Q: What does DFT (r2SCAN) give for Cs2ZnOsC6N6 (Fm-3m, cubic)?
A: The gap slope with pressure is 3.2 meV/GPa, the calculated gap slope with log volume is -0.21 eV, the calculated least direct gap slope with log volume is -0.61 eV and the hydrostatic bulk modulus is 64.2 GPa.

Q: What does DFT (r2SCAN) give for Ga9Ni2K (P6/mmm, hexagonal)?
A: The energy of formation is -0.2 eV/atom.

Task: estimate the DFT (r2SCAN) result for MnCo2NiTe6 (R3, rhombohedral).
Answer: resistivity times mean free path along worst axis 31.6 ×10⁻¹⁶ Ω m² and spin polarisation of current 72 %

Q: What does r²SCAN+U+rVV10 give for MnMg2Rb3Cl9 (P-3m1, trigonal)?
A: The energy above hull is 2 meV/atom and the density is 3.02 g/cm³.

Task: estimate the r²SCAN+rVV10 result for amorphous (In2O3)0.333(HfO2)0.36(SiO2)0.227(GeO2)0.08 (remark: a learned potential made the glass; this method failed its lab check; its conductivities tend to be low).
Answer: Allen-Feldman thermal conductivity at 300 K 0.692 W/(m K) and thermal diffusivity at 300 K 0.290 mm²/s

Task: estimate the r²SCAN+rVV10 result for Zr3O7 (P21/c, monoclinic).
Answer: density 5.90 g/cm³, energy above competing phases 131 meV/atom and cohesive energy 7.09 eV/atom

Task: estimate the r²SCAN+rVV10 result for SnCaSe3 (R-3, rhombohedral).
Answer: volume 27 Å³/atom

Task: estimate the DFT (r2SCAN) result for YSc2P3 (P-3m1).
Answer: mean Bader charge (Y) 1.82 e, mean Bader charge (Sc) 1.73 e and mean Bader charge (P) -1.76 e